Simulation summary

Task: estimate the PBEsol result for Cs6CdC48 [P2/m] (wavelength: 633, thickness: 10).
Answer: variation of reflectance R with polarisation at 633 nm 65 points and redness minus yellowness (a* − b*) 37